Computed values

Formula; Symmetry; Method; Result
K2CeMgSe4 (potassium cerium magnesium selenide); P2/m, No. 10; r2SCAN+rVV10; "K 3p orbital occupancy per atom 6.0; band center ε_3p − E_VBM of occupied K states -13.01 eV; Ce 5d orbital occupancy per atom 2.1; Ce 4f orbital occupancy per atom 1.0; band center ε_4f − E_VBM of occupied Ce states -0.58 eV; Se 4p orbital occupancy per atom 4.9"
Y2CoAuO6 (yttrium cobalt gold oxide); R-3, No. 148; BEEF-vdW; magnetization M 0.20 μB per atom